When Al1 Hf1 Zn1 (Imma, No. 74) (gap: HSE06, wavelength: 365, period: 100, width: 30, height: 150) is calculated with PBEsol, with independent particles, the film refractive index at 365 nm is 2.84 and the optical constant k of the film at 365 nm is 2.80.